Within PBEsol, hcp Zr (under uniaxial strain of +2.4% in the [11-20] direction, other dimensions fixed) is found to have an electronic DOS in a window of about ±0.2 eV centered on the Fermi energy of 1.036 states/eV per atom, a direction-averaged Drude plasma frequency of 4.070 eV, a ⟨ρλ⟩ (orientational average) of 13.16 10⁻¹⁶ Ω m², an energy relative to the unstrained structure of 5.352 meV/atom and a uniaxial stress (tension positive) of 3.087 GPa.

InBNSb (space group No. 160) was studied in PBE+D3(BJ), where its electronic DOS in a window of about ±0.2 eV centered on the Fermi energy equals 0.136 states/eV per atom.

TiTaNb2C4 (space group No. 119) was studied in PW91, where its electronic DOS in a window of about ±0.2 eV centered on the Fermi energy equals 0.330 states/eV per atom.

CrB-type CaSi ((001) biaxial strain, ε = +1.6%) was studied in r2SCAN, where its electronic DOS in a window of about ±0.2 eV centered on the Fermi energy equals 0.381 states/eV per atom, its mean carrier speed at the Fermi energy equals 3.812 10⁵ m/s, its energy relative to the unstrained structure equals 4.476 meV/atom and its average in-plane stress (σxx + σyy)/2 (tensile > 0) equals 1.820 GPa.

YMgGe (space group P63/mmc) (on the lattice of YAuGe) was studied in PBEsol, where its electronic DOS in a window of about ±0.2 eV centered on the Fermi energy equals 0.515 states/eV per atom.

Within r2SCAN, SrSnP (space group No. 129) is found to have an electronic DOS in a window of about ±0.2 eV centered on the Fermi energy of 0.263 states/eV per atom.

BaRh2 (space group Fd-3m) was studied in PBE, where its electronic DOS in a window of about ±0.2 eV centered on the Fermi energy equals 1.335 states/eV per atom.

hexagonal NbSi2 (0001) (6.6 Å thick film) was studied in LDA, where its electronic DOS in a window of about ±0.2 eV centered on the Fermi energy equals 0.899 states/eV per atom.

Within PBEsol, L12 Pt3Sn (9 GPa) is found to have an electronic DOS in a window of about ±0.2 eV centered on the Fermi energy of 0.297 states/eV per atom, a mean carrier speed at the Fermi energy of 3.218 10⁵ m/s, a Hill-averaged shear modulus GH of 82.08 GPa, a VRH-averaged elastic modulus E of 224.2 GPa, an elastic stiffness constant C11 of 364.3 GPa and an elastic stiffness constant C12 of 235.5 GPa.

Within PBEsol+SOC, fluorite-type PtGa2 is found to have an electronic DOS in a window of about ±0.2 eV centered on the Fermi energy of 0.384 states/eV per atom and a mean carrier speed at the Fermi energy of 10.08 10⁵ m/s.

Within LDA, LiPd2Sn (space group No. 225) is found to have an electronic DOS in a window of about ±0.2 eV centered on the Fermi energy of 0.387 states/eV per atom, a mean carrier speed at the Fermi energy of 8.825 10⁵ m/s, a Hill-averaged shear modulus GH of 24.10 GPa, a VRH-averaged elastic modulus E of 68.34 GPa, an elastic stiffness constant C11 of 143.1 GPa and an elastic stiffness constant C12 of 136.2 GPa.

Within PBEsol, Mg2Ni3B (space group R-3m) is found to have an electronic DOS in a window of about ±0.2 eV centered on the Fermi energy of 0.477 states/eV per atom, a Hill-averaged shear modulus GH of 83.39 GPa, a VRH-averaged elastic modulus E of 211.7 GPa, an elastic stiffness constant C11 of 286.1 GPa, an elastic stiffness constant C12 of 89.87 GPa and an elastic stiffness constant C13 of 84.08 GPa.

BeSnS2 (space group P3m1) (on the lattice of BeZnS2) was studied in PBEsol, where its electronic DOS in a window of about ±0.2 eV centered on the Fermi energy equals 0.301 states/eV per atom.

Within PW91, diamond-cubic Ge (remark: doubtful) is found to have an electronic DOS in a window of about ±0.2 eV centered on the Fermi energy of 0.016 states/eV per atom.

Within PBE, rock salt ScSb (space group No. 225) is found to have an electronic DOS in a window of about ±0.2 eV centered on the Fermi energy of 0.180 states/eV per atom, a mean carrier speed at the Fermi energy of 6.593 10⁵ m/s, a direction-averaged Drude plasma frequency of 2.775 eV and a ⟨ρλ⟩ (orientational average) of 42.83 10⁻¹⁶ Ω m².

Be (space group No. 194) (uniaxially strained by +1.2% along [0001]) was studied in LDA, where its electronic DOS in a window of about ±0.2 eV centered on the Fermi energy equals 0.057 states/eV per atom, its direction-averaged Drude plasma frequency equals 5.401 eV, its bare in-plane plasma frequency ωp,ab equals 5.766 eV, its intraband plasma energy for polarisation parallel to the c axis equals 4.585 eV, its ⟨ρλ⟩ (orientational average) equals 20.99 10⁻¹⁶ Ω m² and its ρ0λ within the basal plane equals 18.90 10⁻¹⁶ Ω m².

NbMoSiC (space group No. 187) was studied in PBE, where its electronic DOS in a window of about ±0.2 eV centered on the Fermi energy equals 0.464 states/eV per atom.

Within LDA, CSi7 (space group No. 115) is found to have an electronic DOS in a window of about ±0.2 eV centered on the Fermi energy of 0.054 states/eV per atom.

Within PBEsol, AgAl (space group No. 164) (remark: doubtful) is found to have an electronic DOS in a window of about ±0.2 eV centered on the Fermi energy of 0.253 states/eV per atom.

Within WC, IrAl3 (space group P63/mmc) is found to have an electronic DOS in a window of about ±0.2 eV centered on the Fermi energy of 0.238 states/eV per atom.

LaZn5 (space group No. 191) was studied in LDA (VWN), where its electronic DOS in a window of about ±0.2 eV centered on the Fermi energy equals 0.411 states/eV per atom.

Within LDA (VWN), a two-dimensional (2D) nanosheet of ZrTiBr2 (parallel-stacked bilayer with Br in the hollow position) is found to have an electronic DOS in a window of about ±0.2 eV centered on the Fermi energy of 0.606 states/eV per atom.

L10 NiCu (space group No. 123) was studied in r2SCAN (remark: doubtful), where its electronic DOS in a window of about ±0.2 eV centered on the Fermi energy equals 1.044 states/eV per atom.

TaNbC2 (space group No. 123) was studied in r2SCAN, where its electronic DOS in a window of about ±0.2 eV centered on the Fermi energy equals 0.322 states/eV per atom and its mean carrier speed at the Fermi energy equals 8.958 10⁵ m/s.